First-principles data

Within HSE, BaPbGeO₄ [P2₁2₁2₁] is found to have a net magnetic moment of 0.00 μB per formula unit.
Within GGA-PBEsol, CaHfS₃ [Cmcm] is found to have a net magnetic moment of 0.00 μB per formula unit.
PbCd4Al12S21 [Fmm2] was studied in r²SCAN, where its magnetic moment equals 0.00 μB/formula unit.
NaHf₂N₃ [Cmcm] was studied in HSE, where its net moment per formula unit equals 0.00 μB.